{"compound": "In₁₂RhLa₄", "space_group": "Im3̄m", "method": "r²SCAN", "unscreened intraband plasma energy [eV]": 3.39, "energy of the lowest-lying plasmon [eV]": 12.00, "plasmonic quality factor −ε1/ε2 at 633 nm": 0.37, "solar absorptance αs (opaque) [%]": 35, "visible light transmittance of a 10 nm film [%]": 19, "average imaginary part of the interband relative permittivity (800–2500 nm)": 47}
{"compound": "ordered Mg₀.₅Hg₀.₅S", "space_group": "P4̄m2", "method": "r²SCAN", "modulus of rigidity [GPa]": 17.3, "tensile modulus [GPa]": 47.3, "lateral contraction ratio ν": 0.37, "density [g/cm3]": 4.95, "bulk modulus −V(∂P/∂V) [GPa]": 58.7, "universal anisotropy index A^U": 1.3}